Calculated properties

Calculations on Mo3TeS2Se3 in Cm, #8 with DFT (LDA) yield a volume per atom of 19.7 Å³ per atom.
With r2SCAN with spin–orbit coupling, we obtain for holes in NiAs-type MgTe in P63/mmc (remark: The undoped crystal's own electrons and holes change the coefficient by 10 μV/K or more up to 10¹⁸ per cm³ at 900 K, and the second set's often at heavier doping and lower temperature too. Those values hang on the gap, and on giving electrons and holes the same relaxation time. r2SCAN usually makes a gap too narrow. HSE06 gives these bands a gap of 1.24 eV) an absolute Seebeck coefficient S(T = 600 K) at doping level N = 1e+18 cm⁻³ of 597 uV/K, an absolute Seebeck coefficient S(T = 600 K) at doping level N = 1e+19 cm⁻³ of 400 uV/K, an absolute Seebeck coefficient S(T = 600 K) at doping level N = 1e+20 cm⁻³ of 217 uV/K and an absolute Seebeck coefficient S(T = 600 K) at doping level N = 1e+21 cm⁻³ of 80 uV/K.
With r2SCAN with HSE06 band edges, we obtain for O vacancy in ZrSi2O6 in C2/c (site 8f at 0.14 0.5 0.96, in the growth that favours it most) (remark: further charges may be stable) a formation energy in the +2 charge state with the Fermi level at the valence band maximum of -6.36 eV, a formation energy in the 0 charge state with the Fermi level at the valence band maximum of 1.32 eV and a formation energy in the -1 charge state with the Fermi level at the valence band maximum of 7.57 eV.
Calculations on Li2Sn5 in P4/mbm, #127 with DFT (r2SCAN) yield a formation enthalpy of -0.15 eV/atom.